crystal; space group; functional; highest phonon at Γ with LO-TO splitting [cm⁻¹]
zircon-type lutetium vanadate; I41/amd; revPBE; 916